Calculated properties

DFT (r2SCAN) gives orthorhombic IrCo2Sc6 (No. 71) a net magnetic moment μ of 0.00 μ_B/atom.